{"compound": "monoclinic Ni5Te2O12", "space_group": "C2, No. 5", "method": "HSE06 hybrid DFT", "calculated minimum direct band gap [eV]": 1.79, "calculated band gap with SOC [eV]": 1.75}
{"compound": "monoclinic InNaGe2O6", "space_group": "C2/c, No. 15", "method": "GW (G0W0@r2SCAN)", "calculated minimum direct band gap [eV]": 5.53, "Z(VBM)": 0.78, "quasiparticle weight at the conduction band minimum": 0.84, "calculated band gap with SOC [eV]": 5.31, "calculated smallest direct gap including spin–orbit coupling (SOC) [eV]": 5.54}
{"compound": "monoclinic SnThTl2S4", "space_group": "P2/m, No. 10", "method": "r2SCAN+rVV10", "calculated minimum direct band gap [eV]": 1.37, "calculated band gap with SOC [eV]": 0.88}
{"compound": "C28H22Cl4N2Pt", "space_group": "P-1", "method": "HSE06 hybrid DFT", "calculated minimum direct band gap [eV]": 2.59, "calculated band gap with SOC [eV]": 2.64, "calculated smallest direct gap including spin–orbit coupling (SOC) [eV]": 2.64}
{"compound": "Ba3Rh(CN)3", "space_group": "P63/m", "method": "GW (G0W0@r2SCAN)", "calculated minimum direct band gap [eV]": 1.87, "Z(VBM)": 0.76, "quasiparticle weight at the conduction band minimum": 0.77, "calculated band gap with SOC [eV]": 1.29, "calculated smallest direct gap including spin–orbit coupling (SOC) [eV]": 1.87}
{"compound": "trigonal Mo2Se3S", "space_group": "P3m1, No. 156", "method": "GW (G0W0@r2SCAN)", "calculated minimum direct band gap [eV]": 1.44, "Z(VBM)": 0.74, "quasiparticle weight at the conduction band minimum": 0.73, "calculated band gap with SOC [eV]": 1.16, "calculated smallest direct gap including spin–orbit coupling (SOC) [eV]": 1.34}
{"compound": "monoclinic BiLaCl6", "space_group": "C2/m, No. 12", "method": "HSE06 hybrid DFT", "calculated minimum direct band gap [eV]": 4.71, "calculated band gap with SOC [eV]": 3.58, "calculated smallest direct gap including spin–orbit coupling (SOC) [eV]": 3.58}
{"compound": "orthorhombic Ga2ZnGeAsP3", "space_group": "P212121, No. 19", "method": "r2SCAN meta-GGA", "calculated minimum direct band gap [eV]": 1.50}
{"compound": "triclinic SnAg2BaTe3Se", "space_group": "P1, No. 1", "method": "HSE06 hybrid DFT", "calculated minimum direct band gap [eV]": 0.66, "calculated band gap with SOC [eV]": 0.68, "calculated smallest direct gap including spin–orbit coupling (SOC) [eV]": 0.68}
{"compound": "orthorhombic CdErCsSe3", "space_group": "Cmcm, No. 63", "method": "HSE06 hybrid DFT", "remark": "4f levels left out", "calculated minimum direct band gap [eV]": 3.14}
{"compound": "triclinic V3NiO8", "space_group": "P1, No. 1", "method": "HSE06 hybrid DFT", "calculated minimum direct band gap [eV]": 2.33}
{"compound": "hexagonal Mg3YN3", "space_group": "P63/mmc, No. 194", "method": "HSE06 hybrid DFT", "calculated minimum direct band gap [eV]": 3.29, "calculated band gap with SOC [eV]": 3.04}